Simulation summary

Compound  Space group  Case  Theory  Remark  Result
HfS3  P21/m  +3% uniaxial strain along [010]  HSE06+D3  -  longest distance from Hf to its first shell of neighbours 2.689 Å; mean transverse strain -0.694 %
La$_{12}$Ni$_{6}$Zn  Im$\bar{3}$, #204  -  r²SCAN  -  electrons outside the atoms per formula unit 0.48
La3Te4  I-43d  -  r2SCAN+rVV10  -  reflectance (450 nm) 33 %; reflectance (550 nm) 36 %; reflectance (633 nm) 29 %; reflectance (650 nm) 28 %
Al$_{2}$TeSe$_{2}$  I4$_{1}$md, #109  -  r2SCAN and r2SCAN+rVV10  signs depend on the cell's orientation  electrons' part of the Pockels coefficient (r33) -0.57 pm/V; electrons' part of the Pockels coefficient (r51) 0.09 pm/V; electrons' part of the Pockels coefficient (r13) 0.09 pm/V